Calculated properties

1. Ga2GeSe (I-42d): r2SCAN meta-GGA dE_g/dP 109 meV/GPa, computed bandgap volume deformation potential αV -6.48 eV, computed volume deformation potential of the minimum direct band gap -6.48 eV, bulk modulus under hydrostatic loading 59.7 GPa
2. Ca₂RhH₅ (I4mm): r2SCAN meta-GGA hole effective mass in the ab plane 1.9 mₑ, hole effective mass along c 1.2 mₑ
3. Sc6IrSb2 (P-62m): r2SCAN meta-GGA ħω_p (intraband, unscreened) 1.91 eV, lowest of the three principal unscreened plasma energies 1.39 eV, first (lowest) plasmon energy 14.97 eV, solar absorptivity of the opaque material 52 %, T_vis of a 10 nm film 42 %, hyperbolic spectral bandwidth Δ(ħω) 0.00 eV
4. Sr2CuAg3Sn4 (P-4m2): r2SCAN meta-GGA density of electronic states at εF 0.39 per eV per atom
5. BaMg₅Sb₄ (P3̄m1), holes in the valence band: r²SCAN+SOC (remark: The undoped crystal's own electrons and holes change the coefficient by 10 μV/K or more up to 10¹⁸ per cm³ at 600 K and up to 10¹⁹ at 900 K, and the second set's often at heavier doping and lower temperature too. Those values, of which some even have their sign reversed, hang on the gap, and on giving electrons and holes the same relaxation time. r2SCAN usually makes a gap too narrow. HSE06 gives these bands a gap of 0.65 eV) 300 K Seebeck coefficient when doped to 1e+18 carriers per cubic centimeter 364 μV K⁻¹, 300 K Seebeck coefficient when doped to 1e+19 carriers per cubic centimeter 183 μV K⁻¹, 300 K Seebeck coefficient when doped to 1e+20 carriers per cubic centimeter 75 μV K⁻¹, 300 K Seebeck coefficient when doped to 1e+21 carriers per cubic centimeter 19 μV K⁻¹
6. C₂H₇O₂N₃ (P1̄): r²SCAN+rVV10 shifted to the HSE06 gap principal refractive index at 589 nm (40° from a) 1.53, refractive index at 35° from [001] at a wavelength of 589 nm 1.75, refractive index at 589 nm in a direction 27° from the b axis 1.84
7. Zn4NiAgGa2 (P4/mmm): HSE06 hybrid DFT computed band gap 0.00 eV
8. C₂₄H₂₀O₄PRe (I4̄): r²SCAN+rVV10 hull distance 208 meV atom⁻¹, atomisation energy per atom 5.26 eV per atom, ρ_calc 1.91 g/cc, formation energy with SOC -0.165 eV per atom
9. HfNb5C6 (C2/m): r2SCAN meta-GGA DOS at the Fermi level (SOC included) 0.33 per eV per atom, cohesive energy with SOC 7.67 eV per atom
10. non-crystalline In₂₀.₆Sn₉.₆Si₆.₆O₆₃.₂: r²SCAN+rVV10 (remark: a learned potential made the glass) vibrational specific heat (harmonic, T = 100 K) 0.170 J g⁻¹ K⁻¹, vibrational specific heat (harmonic, T = 150 K) 0.249 J g⁻¹ K⁻¹, vibrational specific heat (harmonic, T = 200 K) 0.311 J g⁻¹ K⁻¹, vibrational specific heat (harmonic, T = 250 K) 0.358 J g⁻¹ K⁻¹, vibrational specific heat (harmonic, T = 300 K) 0.393 J g⁻¹ K⁻¹, vibrational specific heat (harmonic, T = 400 K) 0.440 J g⁻¹ K⁻¹
11. Y₃ZrAl₈ (P3m1): r2SCAN meta-GGA main component Vzz of the EFG tensor at Zr -0.91 ×10²¹ V/m², (Vxx − Vyy)/Vzz at the Zr site 0.00, magnitude of e²qQ/h at the Zr site 3.88 MHz, highest-frequency Zr NQR line 1.16 MHz
12. YPt₃/BeTe(001) Schottky junction: r2SCAN meta-GGA interface energy E_int -0.01 J/m^2
13. Ba₂CaCu₂MoO₈ (P4/mmm): r²SCAN+U enthalpy of formation -2.23 eV per atom
14. Cs₅HBr₄ (I4/mmm): DFT (PBEsol) orientationally averaged effective hole mass (harmonic average) 1.763 mₑ, modulus of rigidity (Hill average) 5.72 GPa, VRH Young's modulus 14.76 GPa, C11 19.31 GPa, C12 13.06 GPa
15. Ni₂Pt (Pm): r2SCAN meta-GGA minimum Ni–Ni interatomic distance 2.47 Å, minimum nickel–platinum bond distance d_min 2.52 Å
16. TiBiSb (Fmmm), 121Sb Mössbauer spectrum: r2SCAN meta-GGA antimony isomer shift referenced to InSb -0.50 mm/s, antimony nuclear quadrupole coupling e²Qq 7.91 mm/s, main component Vzz of the EFG tensor at Sb -18.1 ×10²¹ V/m², (Vxx − Vyy)/Vzz at the Sb site 0.84
17. Dy₂IrRu₃Si₄ (C222): DFT (PBEsol) enthalpy of formation -0.98 eV per atom
18. Ag2PdBr2Cl2 (Cmce): r²SCAN+rVV10 hull distance 18 meV atom⁻¹, atomisation energy per atom 2.88 eV per atom, ρ_calc 5.36 g/cc
19. Bi₂MgO₄ (C2/m), Mg antisite on the Bi site (MgBi): r²SCAN with HSE06 band edges ZPL energy for electron capture by the 0 charge state 2.48 eV, relaxation energy E_rel (electron capture, initial charge 0) 1.43 eV, average phonon energy ⟨ħω⟩ for electron trapping at a defect of charge 0 43 meV, lower bound on the electron–phonon coupling strength (Huang–Rhys S) for electron capture at defect charge 0 33.0, configuration-coordinate crossing-point barrier for electron capture by the 0 charge state 0.19 eV, photoluminescence peak energy for radiative recombination of a conduction-band electron with the defect in charge state 0 1.05 eV
20. ScIr₅ (Cmmm): r2SCAN meta-GGA hyperbolic spectral bandwidth Δ(ħω) 0.00 eV, avg. Im ε_inter for λ from 800 to 2500 nm 57
21. CaThI₆ (C2/m): MACE-MPA-0+D3(BJ) (machine-learned potential) cell volume per atom 43.8 A^3/atom
22. LiSCN (Pnma): HSE06 hybrid DFT computed smallest direct gap 4.96 eV
23. Sr₃V₂H₂O₅ (Immm): r2SCAN meta-GGA dE_g/dP -16.4 meV/GPa, computed bandgap volume deformation potential αV 2.00 eV, computed volume deformation potential of the minimum direct band gap 1.41 eV, d ln M/d ln V 0.33, bulk modulus under hydrostatic loading 122 GPa
24. Ca₂BN₂H (Pnma), mobile electrons: r²SCAN+SOC 300 K Seebeck coefficient when doped to 1e+18 carriers per cubic centimeter -597 μV K⁻¹, 300 K Seebeck coefficient when doped to 1e+19 carriers per cubic centimeter -399 μV K⁻¹, 300 K Seebeck coefficient when doped to 1e+20 carriers per cubic centimeter -208 μV K⁻¹, 300 K Seebeck coefficient when doped to 1e+21 carriers per cubic centimeter -63 μV K⁻¹
25. Th2B2C3 (Pnnm): HSE06+SOC intrinsic Seebeck coefficient at 600 K with DOS scattering -19 μV K⁻¹, intrinsic Seebeck coefficient at 900 K with DOS scattering -25 μV K⁻¹
26. α-Ge₃N₄, Si at the N position (SiN), Wyckoff site 6c, atomic coordinates 0.0, 0.68, 0.04: HSE06 hybrid DFT (remark: further charges may be stable) (+3/+1) transition level above the valence band 1.15 eV, (+3/+1) transition level below the conduction band 2.64 eV, (+1/0) donor level above the valence band 2.12 eV, (+1/0) donor level below the conduction band 1.68 eV, (0/-1) acceptor level above the valence band 2.21 eV, (0/-1) acceptor level below the conduction band 1.58 eV
27. TaRu4Au (F-43m): r2SCAN meta-GGA cell volume per atom 15.3 A^3/atom
28. Ba4InIrO8 (Cmmm): r2SCAN meta-GGA phonon cutoff frequency 715 cm^-1, centroid of the phonon DOS 258 cm^-1, TD derived from the average phonon frequency 494 K, largest frequency gap in the phonon band structure 42 cm^-1, ZPE 47.9 meV atom⁻¹, heat capacity per unit mass at constant volume and 298 K 0.303 J g⁻¹ K⁻¹
29. CsTl₂CeCl₆ (P2₁/c): r²SCAN+U Ce 4f electron count per atom (filled states) 1.2, mean energy of the filled cerium 4f states measured from the valence band edge -0.21 eV, Cl 3p electron count per atom (filled states) 5.5, mean energy of the filled chlorine 3p states measured from the valence band edge -2.94 eV
30. CsK₂TiF₆ (P2₁/c): r²SCAN+U main component Vzz of the EFG tensor at Cs -12.5 ×10²¹ V/m², (Vxx − Vyy)/Vzz at the Cs site 0.54, magnitude of e²qQ/h at the Cs site 1.04 MHz, highest-frequency Cs NQR line 0.216 MHz, main component Vzz of the EFG tensor at K -1.73 ×10²¹ V/m², (Vxx − Vyy)/Vzz at the K site 0.98
31. Cs₂IrCl₂Br₄ (I4/mmm): DFT (PBEsol) computed band gap 0.00 eV
32. Al₂Te₅ (C2/m), T/K = 600: r²SCAN+rVV10 frequency below which phonons contribute 50% of κL in 100 nm grains 45 cm^-1, frequency below which phonons contribute 90% of κL in 100 nm grains 119 cm^-1